Computed values

SnIn2STe2 (P3m1) / r²SCAN / unit cell volume (6 atoms): 172.2 Å³
Li4MgGeO4 (C2/m) / MACE-MPA-0 (machine-learned potential) / unit cell volume (20 atoms): 198.5 Å³